Calculated properties

Within r²SCAN+rVV10 with HSE06 band edges, Hᵢ in AgVO₃·H₂O (Pnma) is found to have a ZPL position for hole capture by a center of charge 0 of 2.11 eV, a reorganization energy for hole capture by the q = 0 defect of 0.75 eV, a ⟨ħω⟩ (h⁺ capture, initial q = 0) of 90 meV, a classical barrier for nonradiative hole capture in charge state 0 of 0.61 eV, a PL band maximum ħω_max for radiative capture of a VBM hole in charge state 0 of 1.35 eV and a PL band width W(300 K) for hole capture by the 0 state of 0.63 eV.

Within r²SCAN with HSE06 band edges, Tiᵢ in Si₂(CN₂)N₂ (Aea2) is found to have a ZPL (e⁻ capture at q = +1) of 3.09 eV, a dFC (electron capture, initial charge state +1) of 1.72 eV, a ⟨ħω⟩ (e⁻ capture, initial q = +1) of 52 meV, a lower bound on the HR factor for electron capture at charge +1 of 33.2, a classical energy barrier to non-radiative electron capture by the defect in charge state +1 of 0.27 eV and a peak emission energy Eem for electron capture at charge +1 (if radiative) of 1.37 eV.

Within r²SCAN with HSE06 band edges, Mo(V) in LaV₂O₆(IO₃) (Pbcm) (Wyckoff 4d, x = 0.18, y = 0.77, z = 0.25) (remark: further charges may be stable) is found to have a ZPL position for hole capture by a center of charge 0 of 3.05 eV, a reorganization energy for hole capture by the q = 0 defect of 0.69 eV, a ⟨ħω⟩ (h⁺ capture, initial q = 0) of 80 meV and a PL band maximum ħω_max for radiative capture of a VBM hole in charge state 0 of 2.36 eV.

S(F) in barium zinc fluoride (BaZnF₄) (Cmc2₁) (4a position with (x, y, z) = (0, 0.08, 0.55)) was studied in r²SCAN with HSE06 band edges (remark: further charges may be stable), where its ZPL (e⁻ capture at q = 0) equals 4.06 eV, its dFC (electron capture, initial charge state 0) equals 1.36 eV, its ⟨ħω⟩ (e⁻ capture, initial q = 0) equals 35 meV, its lower bound on the HR factor for electron capture at charge 0 equals 39.4, its classical energy barrier to non-radiative electron capture by the defect in charge state 0 equals 1.34 eV and its peak emission energy Eem for electron capture at charge 0 (if radiative) equals 2.70 eV.

H(S) in molybdenite (molybdenum(IV) sulfide) (P6₃/mmc) was studied in r²SCAN+rVV10 with HSE06 band edges, where its ZPL position for hole capture by a center of charge -1 equals 0.84 eV, its reorganization energy for hole capture by the q = -1 defect equals 0.10 eV, its ⟨ħω⟩ (h⁺ capture, initial q = -1) equals 35 meV, its lower limit on the Huang–Rhys factor for hole capture by a center of charge -1 equals 2.8, its classical barrier for nonradiative hole capture in charge state -1 equals 1.40 eV and its PL band maximum ħω_max for radiative capture of a VBM hole in charge state -1 equals 0.74 eV.

Va(Sc) in ScAlN₂ (Pmc2₁) was studied in r²SCAN with HSE06 band edges, where its ZPL (e⁻ capture at q = -2) equals 2.16 eV, its dFC (electron capture, initial charge state -2) equals 0.47 eV, its ⟨ħω⟩ (e⁻ capture, initial q = -2) equals 73 meV, its lower bound on the HR factor for electron capture at charge -2 equals 6.5, its classical energy barrier to non-radiative electron capture by the defect in charge state -2 equals 1.51 eV and its peak emission energy Eem for electron capture at charge -2 (if radiative) equals 1.69 eV.

Sb(Ge) in TiGeO₄ (P2₁/c) was studied in r²SCAN with HSE06 band edges (remark: further charges may be stable), where its ZPL position for hole capture by a center of charge 0 equals 3.02 eV, its reorganization energy for hole capture by the q = 0 defect equals 0.66 eV, its ⟨ħω⟩ (h⁺ capture, initial q = 0) equals 86 meV, its lower limit on the Huang–Rhys factor for hole capture by a center of charge 0 equals 7.6, its classical barrier for nonradiative hole capture in charge state 0 equals 2.10 eV and its PL band maximum ħω_max for radiative capture of a VBM hole in charge state 0 equals 2.36 eV.

Within r²SCAN with HSE06 band edges, Zr(Sc) in CaSc₂S₄ (Pnma) (4c position, (x, y, z) = (0.09, 0.25, 0.9)) is found to have a ZPL position for hole capture by a center of charge 0 of 1.99 eV, a reorganization energy for hole capture by the q = 0 defect of 0.17 eV, a PL band maximum ħω_max for radiative capture of a VBM hole in charge state 0 of 1.82 eV and a PL band width W(300 K) for hole capture by the 0 state of 0.22 eV.